Computed values

formula & space group & system & functional & remark & result \\
\hline
La$_3$CoSb & Pm$\bar{3}$m, No. 221 & - & r2SCAN+rVV10 & - & colour CIELAB (L*) 71; colour CIELAB (a*) -2; colour CIELAB (b*) -2; colour CIELAB (C*) 3 \\
HfV3B4 & Pmm2 & - & DFT (r2SCAN) & - & unscreened plasma energy of free electrons 3.27 eV; least unscreened plasma energy over polarisations 2.44 eV; lowest plasmon 22.55 eV; sunlight absorbed by an opaque piece 45 %; daylight through a 10 nm film 24 %; width of hyperbolic range 0.00 eV \\
MoCoNi6 & Amm2 & - & DFT (r2SCAN) & - & site moments (Mo) -0.22 μB; site moments (Co) 1.65 μB \\
BaMgO$_2$ & Cmcm, No. 63 & point defect Mg$_\text{Ba}$ & r2SCAN with HSE06 band edges & - & emission width at 300 K (electron capture at charge +1) 0.57 eV \\
In$_4$Bi$_3$Sb & P$\bar{4}$3m, No. 215 & - & PET-OMAD-S (machine-learned potential) & - & volume 37.1 Å³ per atom \\
PbZnS$_2$ & I$\bar{4}$2d, No. 122 & - & PET-OMAD-S (machine-learned potential) & - & formation energy -0.54 eV per atom \\
Ti$_7$As & I4/mmm, No. 139 & - & PET-MAD-S 1.6 (machine-learned potential) & - & elastic constant C44 60.67 GPa; Poisson's ratio (Hill average) 0.368 \\
Ti$_4$TaMo & C2/m, No. 12 & (2 0 1) face & DFT (r2SCAN) & - & work function 3.55 eV \\
Lu$_5$Sn$_3$ & P6$_3$/mcm, No. 193 & - & rev-vdW-DF2 & - & formation energy -0.67 eV per atom \\
SrLaAgSe$_2$S & Cmcm, No. 63 & point defect V$_\text{Se}$ & r2SCAN+rVV10 with HSE06 band edges & further charges may be stable & emission width at 300 K (electron capture at charge +2) 0.44 eV \\
Sr$_2$CaGeN & P4/mmm, No. 123 & - & r2SCAN+rVV10 & - & interband ε2 (0.5 eV) 15; interband ε2 (0.75 eV) 18; interband ε2 (1 eV) 9.0; interband ε2 (1.25 eV) 3.6; interband ε2 (1.5 eV) 2.2; interband ε2 (2 eV) 1.6 \\
InF$_3$ & R$\bar{3}$c, No. 167 & point defect Li$_\text{i}$ & r2SCAN with HSE06 band edges & further charges may be stable & unpaired electrons (charge +1) 0.00; unpaired electrons (charge 0) 1 \\
CuCd2InSe4 & Cm & - & DFT (r2SCAN) & - & lowest optical phonon at the zone centre (negative if imaginary) 36.67 cm⁻¹ \\
Tl3BSe3 & P21/m & interstitial Se, in the growth that favours it most & r2SCAN+rVV10 with HSE06 band edges & - & formation energy with Fermi level in mid gap 0.67 eV \\
Ge-Te-O glass (cation ratio Ge:Te = 22:78) & - & - & r2SCAN+rVV10 & a learned potential made the glass & Cahill-Pohl minimum thermal conductivity at 300 K 0.61 W/(m K); Cahill-Pohl minimum thermal conductivity at high temperature 0.64 W/(m K); longitudinal speed of sound 3.31 km/s; transverse speed of sound 1.91 km/s \\
w-AlN & - & Ti$_\text{Al}$–H$_\text{i}$ & hybrid DFT (HSE06) & - & transition level above valence band (+2/0) 2.28 eV; transition level below conduction band (+2/0) 3.32 eV; transition level above valence band (0/-1) 4.17 eV; transition level below conduction band (0/-1) 1.43 eV; transition level above valence band (-1/-2) 5.59 eV; transition level below conduction band (-1/-2) 0.01 eV \\
AuZn & I4$_1$/amd, No. 141 & - & DFT (r2SCAN) & - & unscreened plasma energy of free electrons 7.51 eV; least unscreened plasma energy over polarisations 5.58 eV; plasmonic quality −ε1/ε2 at 633 nm 0.86; sunlight absorbed by an opaque piece 27 %; daylight through a 10 nm film 19 %; width of hyperbolic range 0.04 eV \\
AlTi2O5 & Cmcm & - & spin-polarised G0W0@HSE06 (with r2SCAN+U's spin-orbit coupling added) & - & splitting of the conduction edge between the spins by G0W0 from HSE06 with spin-orbit coupling 0.29 eV; margin from the conduction edge up to the lowest empty d level by G0W0 from HSE06 with spin-orbit coupling 0.00 eV \\
Al$_2$AsP & P$\bar{4}$m2, No. 115 & - & DFT (PBEsol) & - & volume 21.6 Å³ per atom \\
Ge–Si–Te glass (32 at.% Ge, 29 at.% Si and 39 at.% Te) & - & - & r2SCAN+rVV10 & a learned potential made the glass & harmonic heat capacity (500 K) 0.298 J/(g K); harmonic heat capacity (600 K) 0.301 J/(g K) \\
Y$_5$TeSe$_4$ & C2/m, No. 12 & - & r2SCAN+rVV10 & - & states at the Fermi level per eV per atom of its element (Y 4d) 0.80; states at the Fermi level per eV per atom of its element (Te 5s) 0.009; states at the Fermi level per eV per atom of its element (Te 5p) 0.084; states at the Fermi level per eV per atom of its element (Se 4p) 0.074 \\
Au$_3$In$_2$Si & Cmcm, No. 63 & - & DFT (r2SCAN) & - & formation energy -0.15 eV per atom \\
Bi2TeI & R-3m & - & hybrid DFT (HSE06) & - & computed least direct gap 0.27 eV; computed band gap with spin-orbit coupling 0.00 eV \\
BaPd$_2$Zn$_3$ & Cmcm, No. 63 & - & DFT (r2SCAN) & - & plasma frequency 3.48 eV; rms Fermi velocity 4.30 ×10⁵ m/s; resistivity times mean free path 19.5 ×10⁻¹⁶ Ω m²; lowest plasma frequency 2.97 eV; highest plasma frequency 3.74 eV; resistivity times mean free path along best axis 17.3 ×10⁻¹⁶ Ω m² \\
CsSrIrH6 & F-43m & - & DFT (LDA) & - & electron effective mass 0.92 electron masses \\
CuAsS & P$\bar{3}$m1, No. 164 & - & HISS & without LO-TO splitting & highest zone-center phonon 495 cm⁻¹ \\
Cd$_7$HgS$_7$Se & R3m, No. 160 & - & Stillinger-Weber (force field) & - & volume 25.2 Å³ per atom \\
MgFeRhO4 & P4122 & - & r2SCAN+U & - & energy above hull 0.0 meV/atom; density 5.49 g/cm³ \\
Ag$_2$InGaTe$_2$Se$_2$ & Pc, No. 7 & - & perturbation theory (r2SCAN) & - & electronic permittivity, as AMSET was given it 8.3 \\
LaGa$_2$Sb & P4/mmm, No. 123 & - & MACE-MPA-0 (machine-learned potential) & - & bulk modulus 55 GPa \\
C11b Cr2Al & I4/mmm & -1% uniaxial strain along [100] & hybrid DFT (HSE06) & - & computed band gap 0.00 eV \\
Ni3Ti3Te2O16 & Cm & - & r2SCAN+U & - & magnetisation 0.17 T \\